{"compound": "Nb4BTe5", "space_group": "C2/m, monoclinic", "method": "r2SCAN", "average Bader charge of Nb [e]": 1.24, "average Bader charge of B [e]": -1.70, "average Bader charge of Te [e]": -0.65}
{"compound": "AlHSe", "space_group": "Pnnm, orthorhombic", "method": "r2SCAN+rVV10", "hole effective mass along [010] [m0]": 1.0, "m*h,∥c [m0]": 1.6, "a-axis hole mass mh,a [m0]": 1.7}
{"compound": "CoPd4Zn5", "space_group": "P4/mmm, tetragonal", "method": "r2SCAN", "average Bader charge of Co [e]": -0.07, "average Bader charge of Pd [e]": -0.48, "average Bader charge of Zn [e]": 0.40}
{"compound": "ScTaIr6", "space_group": "P4/mmm, tetragonal", "method": "r2SCAN", "formation energy [eV/atom]": -0.72}
{"compound": "Ta10Al6B", "space_group": "P-31m, trigonal", "method": "r2SCAN", "bulk modulus K [GPa]": 190}
{"compound": "NaAgPdF6", "space_group": "P-31c", "method": "r2SCAN shifted to the HSE06 gap", "calculated E_onset − Eg [eV]": 0.08, "direct absorption onset at α = 10 μm⁻¹ [eV]": 2.41, "α at 589 nm (direct transitions only) [per μm]": 0.00, "η_max of an ideal 0.5 μm thick solar cell (direct transitions only) [%]": 15.7}
{"compound": "CrTiVSe4", "space_group": "Cm, monoclinic", "method": "r2SCAN", "vibrational free energy F_vib at T = 50 K [meV atom⁻¹]": 33, "vibrational free energy F_vib at T = 100 K [meV atom⁻¹]": 30, "vibrational free energy F_vib at T = 200 K [meV atom⁻¹]": 13, "vibrational free energy F_vib at T = 298 K [meV atom⁻¹]": -15, "vibrational free energy F_vib at T = 600 K [meV atom⁻¹]": -143, "vibrational free energy F_vib at T = 1000 K [meV atom⁻¹]": -371}
{"compound": "Al2Ge2O7", "space_group": "C2/c, monoclinic", "system": "Cl replacing O (Cl_O), Wyckoff 4e, x = 0, y = 0.67, z = 0.25", "method": "HSE06", "remark": "further charges may be stable", "(+1/-1) defect level above the top of the valence band [eV]": 4.15, "(+1/-1) defect level below the bottom of the conduction band [eV]": 1.47}
{"compound": "C12H14O2", "space_group": "P-1", "method": "r2SCAN+rVV10", "second-order elastic constant C24 [GPa]": 5.7, "second-order elastic constant C25 [GPa]": 0.2, "second-order elastic constant C26 [GPa]": -3.5, "second-order elastic constant C34 [GPa]": 8.1, "second-order elastic constant C35 [GPa]": 10.6, "second-order elastic constant C36 [GPa]": 6.0}
{"compound": "CoNi3", "space_group": "Imm2", "method": "r2SCAN", "remark": "metallic, and in good metals electrons carry most of the heat", "bulk-to-shear modulus ratio": 2.53, "longitudinal sound velocity vL [km s⁻¹]": 6.06, "S-wave velocity VS [km s⁻¹]": 3.08, "average sound velocity [km s⁻¹]": 3.45, "Debye temperature θD [K]": 469, "glass limit of κ_lat [W/mK]": 1.4}
{"compound": "EuMgRuH6", "space_group": "F-43m, cubic", "method": "HSE06", "calculated lowest direct bandgap [eV]": 1.61}
{"compound": "Ba3In2O6", "space_group": "I4/mmm, tetragonal", "system": "neutral vacant Ba site (Vac_Ba), Wyckoff 4e, x = 0, y = 0, z = 0.18, barium-rich growth conditions", "method": "r2SCAN", "unrelaxed E_form [eV]": 9.84, "net moment change [μ_B]": 0.0}
{"compound": "C15H20O3", "space_group": "P-1, triclinic", "method": "r2SCAN+rVV10", "me* (DOS) [m0]": 9.5, "effective conduction band density of states (300 K) [cm⁻³]": 7.4e+20, "CB1–CB2 separation [eV]": 0.03, "hole effective mass mh* [m0]": 8.1, "DOS effective mass m*_DOS (holes) [m0]": 7.3, "Nv at room temperature [cm⁻³]": 4.9e+20}
{"compound": "antiperovskite La3InO", "system": "under uniaxial strain of +2.25% in the [110] direction, other dimensions fixed", "method": "r2SCAN", "lowest ω_opt(Γ) (< 0 if imaginary) [cm^-1]": 77.43}
{"compound": "Zr6FeSb2(10-10)", "space_group": "P-62m, hexagonal", "system": "top layer Zr, then Sb", "method": "r2SCAN", "surface energy σ [J/m²]": 1.44}
{"compound": "Fe5Ir3", "space_group": "Cmmm, orthorhombic", "method": "r2SCAN", "log-log slope of magnetic moment versus volume": 0.30, "bulk modulus of elasticity [GPa]": 237}
{"compound": "Ca2AgCuF8", "space_group": "P-1, triclinic", "method": "r2SCAN", "energy above hull (E_hull) [meV atom⁻¹]": 37, "cohesive energy per atom [eV/atom]": 4.39, "density [g/cc]": 4.21}
{"compound": "Na2ZnSiO4", "space_group": "Pc, monoclinic", "method": "HSE06", "electronic part of the relative permittivity (εel)": 2.54, "index of refraction": 1.59, "optical birefringence": 0.016, "below-gap reflectance": 0.052, "clamped-ion polarisability [Å³ per formula unit]": 8.06}
{"compound": "Sc2HfSi2", "space_group": "P4/mbm", "method": "r2SCAN", "average interband dielectric loss factor ε″ over the 800–2500 nm band": 29}
{"compound": "LiVTe2", "space_group": "P63/mmc, hexagonal", "method": "LDA", "average volume per atom [Å³/atom]": 20.1}
{"compound": "Pt2SeS3", "space_group": "C2/m, monoclinic", "method": "r2SCAN+rVV10", "Pt-projected mean phonon frequency [cm^-1]": 153, "Se-projected mean phonon frequency [cm^-1]": 184, "S-projected mean phonon frequency [cm^-1]": 295}
{"compound": "BaAlSi4O3N5", "space_group": "Cmc21, orthorhombic", "method": "HSE06", "calculated lowest direct bandgap [eV]": 4.57, "calculated band gap including spin-orbit coupling [eV]": 4.56}
{"compound": "Ba6Sb3O2", "space_group": "I4/mmm, tetragonal", "method": "r2SCAN+rVV10", "formation energy [eV/atom]": -1.84}
{"compound": "Zr2Pd2Au(1 1 0)", "space_group": "Cmcm, orthorhombic", "system": "top layer Pd, then Zr", "method": "r2SCAN", "surface energy σ [J/m²]": 1.71}